Computed values

compound, symmetry, system, functional, atomic volume [Å³/atom]
Ga3Al4P6N, R3m, -, PBEsol, 19.0
Ni₄CoZr, F4̄3m, pressure: 2.5 GPa, EAM (force field), 12.0
GaRe₂C, P6₃/mmc, -, PET-OMAD-S (machine-learned potential), 12.3
MoTi, Cmmm, -, r²SCAN, 15.8